When WAg in Pm-3m is calculated with LAK, the unit-cell volume (Z = 1) is 34.04 Å³.
When GaAlBiSb in Cc is calculated with SOGGA, the unit-cell volume (16 atoms) is 480.6 Å³.